Calculated properties

Ni₄Rh₃ (I4/mmm)
functional: DFT-r2SCAN
electrons per atom (filled shells, Ni 3d): 8.7
band centre from the Fermi level (filled shells, Ni 3d): -2.31 eV
electrons per atom (filled shells, Rh 4d): 8.2
band centre from the Fermi level (filled shells, Rh 4d): -3.06 eV

P42/nmc HfO2(101) on 6H SiC(0001)B
functional: r2SCAN+rVV10
work of separation: 2.28 J/m²
shortest distance across: 1.48 Å
interface dipole: -0.984 eV

tetragonal SiS2 (I-42d), (112) surface, ending in half a plane of S over Si, from the bulk band edges
functional: DFT-HSE06
surface electron affinity: 3.13 eV

Cu2PtO5 (C2/c)
functional: r2SCAN+U
states at the Fermi level: 0.13 per eV per atom

Sr₃Zn₃Ga₂ (Cmcm)
functional: DFT-r2SCAN
bulk modulus: 35 GPa

Sr₂ZrTi(BO₃)₄ (P1̄)
functional: DD-RSH-CAM with spin-orbit coupling
theoretical band gap: 7.21 eV

Sr₄In₂Ga (R3̄m)
functional: DFT-r2SCAN
site moments (In): 0.28 μB
site moments (Ga): -0.21 μB

Hf₃As₂ (Pnma)
functional: DFT-r2SCAN
electrons per atom (filled shells, Hf 5d): 3.2
band centre from the Fermi level (filled shells, Hf 5d): -2.69 eV
electrons per atom (filled shells, As 4s): 1.4
band centre from the Fermi level (filled shells, As 4s): -12.26 eV
electrons per atom (filled shells, As 4p): 3.7
band centre from the Fermi level (filled shells, As 4p): -4.35 eV

AgPS3 (C2/m), neutral Ag vacancy, Ag-rich
functional: DFT-r2SCAN
unrelaxed formation energy: 1.10 eV

In₂BiTe (R3̄m)
functional: r2SCAN+rVV10
permittivity at 633 nm (ε1): -1.2
permittivity at 633 nm (ε2): 37

InGa₆AlN₈ (F4̄3m), neutral V_N center (next to 3 Ga and 1 In), 32-atom supercell, referenced to the pure elements
functional: DFT-r2SCAN
formation energy: 2.90 eV

Na3TlCl6 (C2)
functional: r2SCAN+rVV10
electron density of states mass: 1.2 m_e
effective density of conduction states at 300 K: 3.4e+19 per cm³
distance to the next conduction band: 4.14 eV
hole mass: 3.0 m_e
hole density of states mass: 3.8 m_e
effective density of valence states at 300 K: 1.9e+20 per cm³

Sn3CGe2 (I-4m2)
functional: DFT (LDA)
elastic constant C33: 117.3 GPa
elastic constant C44: 53.15 GPa
Poisson's ratio (Hill average): 0.254
Vickers hardness (empirical estimate): 6.522 GPa
longitudinal speed of sound in a polycrystal: 4.573 km/s
transverse speed of sound in a polycrystal: 2.628 km/s

AgZnGa3 (Cmcm)
functional: DFT-r2SCAN
permittivity at 633 nm (ε1): -29
permittivity at 633 nm (ε2): 41

CrCu₄Sn (F4̄3m)
functional: DFT-r2SCAN
colour CIELAB (L*): 87
colour CIELAB (a*): -3
colour CIELAB (b*): 7
colour CIELAB (C*): 8

SeS (C2)
functional: r2SCAN+rVV10 shifted to the HSE06 gap
refractive index at 589 nm (at 14° from a): 2.53
refractive index at 589 nm (along b): 2.76
refractive index at 589 nm (at 14° from c): 3.39

Ti₃V₂Mo₃ (Immm)
functional: DFT-r2SCAN
reflectance (450 nm): 53 %
reflectance (550 nm): 61 %
reflectance (633 nm): 59 %
reflectance (650 nm): 59 %

NiRh₆Ga (C2/m)
functional: DFT-r2SCAN
remark: metallic, and in good metals electrons carry most of the heat
bulk over shear modulus: 2.23
longitudinal sound speed: 5.86 km/s
transverse sound speed: 3.10 km/s
mean sound speed: 3.47 km/s
Debye temperature: 434 K
minimum lattice thermal conductivity: 1.2 W/(m K)

ZrO₂(1̄11) (baddeleyite type)/Ni(001) interface
functional: r2SCAN+rVV10
remark: this method failed a lab check: a work of adhesion's change between two substrates
work of separation: 1.63 J/m²
work of adhesion (at most twice the metal's surface energy): 1.63 J/m²
contact angle: 116 degrees
measured: Ni on ZrO2: work of adhesion 0.9 J/m² (liquid metal)

ZnTe₆O₁₃ (R3̄), temp. 300 K
functional: DFT-r2SCAN
lattice thermal conductivity (a): 1.4 W/(m K)
lattice thermal conductivity (b): 1.4 W/(m K)
lattice thermal conductivity (c): 1.1 W/(m K)

Sr₂₄Sn₃GeO₃₂ (Pm3̄m)
functional: r2SCANh
magnetic moment: 0.00 μB per atom

Sc₃S₄ (Cmmm)
functional: isotropic Eliashberg theory in r2SCAN
superconducting temperature by isotropic Eliashberg theory in r2SCAN: 0.0 K

CoC₆O₂N₆H₈ (C2/m)
functional: r2SCAN+rVV10 shifted to the HSE06 gap
refractive index at 589 nm (at 5° from a): 1.48
refractive index at 589 nm (nearly perpendicular to the ab plane): 1.58
refractive index at 589 nm (along b): 1.87

CaYInCl₆ (P3̄1c)
functional: r2SCAN+rVV10
field gradient Vzz (Ca): 0.37 ×10²¹ V/m²
field gradient's asymmetry (Ca): 0.00
quadrupole coupling size (Ca): 0.368 MHz
highest NQR line (Ca): 0.079 MHz
field gradient Vzz (Y): 0.26 ×10²¹ V/m²
field gradient's asymmetry (Y): 0.00

Hg₂ZnSeTe₂ (Imm2), -2.4% uniaxial strain parallel to [100]
functional: SOGGA11
energy relative to the unstrained cell: 3.008 meV/atom
uniaxial stress, positive in tension: -1.123 GPa

LiAuI6 (P-1)
functional: r2SCAN+rVV10
electron mass (at 12° from [111]): 0.72 m_e
electron mass (at 23° from [11−1]): 1.3 m_e
electron mass (at 27° from [1−10]): 3.5 m_e

Ag₂WTe₄O₁₂ (C2/c)
functional: DFT-r2SCAN
theoretical band gap: 2.87 eV

Rh6BSn4 (P63/mmc), neutral Sn vacancy (site 1 of 3), 44-atom cell, from the pure elements
functional: DFT-PBEsol
formation energy: 3.77 eV

Rb₂NaPaTe₄ (P2/m)
functional: DFT-HSE06
theoretical band gap: 1.63 eV

Ti₆Ta₂Mo (P3̄)
functional: DFT-r2SCAN
elastic constant (C15): 3.7 GPa

Li8Sn11RuBr32 (P1), (101) surface
functional: DFT-r2SCAN
remark: perhaps lowered by a distortion
surface energy: 0.10 J/m²

SrCaAu₂P₂ (P3̄m1)
functional: DFT-PBEsol
remark: without LO-TO splitting
highest zone-center phonon: 243 cm⁻¹